DFT results

Within PET-OMat-S (machine-learned potential), NaCl-type HoBi is found to have a unit-cell volume of 251.2 Å³, a number of atoms in the cell of 8 and a volume per atom of 31.40 Å³. Within r²SCAN, monoclinic Sr2TlGa3P4 (Cm) is found to have a unit-cell volume (20 atoms) of 473.1 Å³ and a volume per atom of 23.65 Å³. monoclinic TiSn2PtSe8 (P2/m) was studied in PET-OMat-S+D3(BJ) (machine-learned potential) (remark: doubtful: it relaxed to a cell whose proportions differ from the given one's by over 8%), where its conventional cell volume equals 278.8 Å³, its number of formula units Z equals 1 and its volume per atom equals 23.23 Å³. CaMg2Ga4 (C2/c) was studied in r²SCAN, where its unit-cell volume equals 581.6 Å³, its number of formula units Z equals 4 and its volume per atom equals 20.77 Å³. Within r2SCAN+rVV10, triclinic As2I4 (P-1) is found to have a volume of the conventional unit cell (Z = 1) of 227.9 Å³ and a volume per atom of 37.99 Å³. trigonal VWCO (P3m1) was studied in GGA-PBEsol, where its conventional cell volume (4 atoms) equals 45.27 Å³ and its volume per atom equals 11.32 Å³. orthorhombic Sr2Cu3O5 (Immm) was studied in r2SCAN+U, where its unit-cell volume (20 atoms) equals 248.2 Å³ and its volume per atom equals 12.41 Å³. Within r2SCAN+rVV10, monoclinic C10H16MgO14 (P2/m) is found to have a unit cell volume (Z = 1) of 359.2 Å³ and a volume per atom of 8.760 Å³. monoclinic Al3InGa2As2P4 (C2) was studied in GGA-PBEsol, where its unit cell volume (24 atoms) equals 524.7 Å³. Within GGA-PBEsol, LaH2F (P6/mmm) is found to have a volume of the conventional unit cell of 68.64 Å³ and a number of atoms in the cell of 4. Within MACE-MPA-0 (machine-learned potential), triclinic Rh4MnNiSe12 (P-1) is found to have a conventional cell volume of 352.4 Å³ and a number of atoms in the cell of 18. Within r²SCAN, orthorhombic RbCu2VS4 (Ama2) is found to have a unit cell volume of 734.3 Å³, a number of atoms in the cell of 32 and a volume per atom of 22.95 Å³.